Formula & Space group & Theory & Result \\
\hline
Ta$_2$O$_5$ & Pbam & SevenNet-0 (machine-learned potential) & cell volume (Z = 2) 251.6 Å³ \\
rock-salt SnTe & Fm-3m & PET-OMat-S (machine-learned potential) & cell volume (8 atoms) 262.7 Å³; volume per atom 32.84 Å³ \\
LiNbRhAl & F-43m & rSCAN & cell volume (Z = 4) 230.2 Å³ \\
GaTi$_6$P$_2$ & P$\bar{6}$2m & r²SCAN & cell volume 137.9 Å³; number of atoms in the cell 9 \\
CdSrC$_2$N$_4$ & P2/m & PBEsol & cell volume (Z = 1) 118.5 Å³ \\
TaAuGa2 & P4/mmm & PBEsol & cell volume (Z = 1) 64.23 Å³; volume per atom 16.06 Å³ \\
SnTlAs & R3m & r2SCAN+rVV10 & cell volume (hexagonal axes, Z = 3) 256.8 Å³; volume per atom 28.53 Å³ \\
NbMo & R-3m & r²SCAN & cell volume (hexagonal axes, 6 atoms) 103.2 Å³ \\
SnSrNa$_2$Te$_4$ & I$\bar{4}$2m & PBEsol & cell volume (16 atoms) 495.9 Å³ \\
La$_4$MgCaSe$_6$ & P2/m & r²SCAN & cell volume 322.8 Å³; number of formula units Z 1 \\
Fr2Cu2TiTe4 & C222 & mBEEF & cell volume (18 atoms) 618.9 Å³; volume per atom 34.39 Å³ \\
CuPt-ordered Ga$_2$AsSb & R3m & PBEsol & cell volume (hexagonal axes) 309.4 Å³; number of formula units Z 3 \\